La2GeI2 (space group R-3m, No. 166), free holes / HSE06+SOC / Seebeck coefficient α for a doping density of 1e+18/cm³ at room temperature 535 μV/K / Seebeck coefficient α for a doping density of 1e+19/cm³ at room temperature 342 μV/K / Seebeck coefficient α for a doping density of 1e+20/cm³ at room temperature 188 μV/K / Seebeck coefficient α for a doping density of 1e+21/cm³ at room temperature 135 μV/K